Fm-3m TiN(100) on Fd-3m ZnGa2O4(100)
functional: r2SCAN+rVV10 with HSE06 band edges
remark: this method failed a lab check: a barrier's change between two metals on one substrate
Schottky barrier to the conduction band: 0.25 eV
Schottky barrier to the valence band: 4.17 eV

Y16Sn15 (Pmm2), no spin
functional: r2SCAN
calculated band gap: 0.00 eV